r2SCAN+rVV10 predicts that Rb2MgPu2Se6 in C2/m has an E$_{VBM}$ − E$_{VBM}$(opposite spin) of 0.48 eV and a width of the fully spin-polarized energy window above the CBM of 1.39 eV.
r²SCAN gives La$_{2}$MgSnO$_{6}$ in P2$_{1}$/c a 1D u$_{rms}$(La) at 298 K of 0.072 Å, a 1D u$_{rms}$(Mg) at 298 K of 0.069 Å, a 1D u$_{rms}$(Sn) at 298 K of 0.056 Å and a 1D u$_{rms}$(O) at 298 K of 0.083 Å.
HSE06 gives Ag$_{2}$Mn$_{2}$InS$_{6}$ in C2/m a computed energy gap for one spin direction of 2.37 eV.
r2SCAN+rVV10 predicts that Bi$_{2}$Sn$_{2}$S$_{5}$ in P-3m1 has a m$_{e}$* (DOS) of 0.53 m_0, a N$_{c}$ at 300 K of 9.8e+18 cm^-3, an E$_{CB2}$ − E$_{CB1}$ of 0.77 eV, a m$_{h}$* of 0.57 m_0, a hole density-of-states effective mass of 2.2 m_0 and a N$_{v}$ at 300 K of 8.1e+19 cm^-3.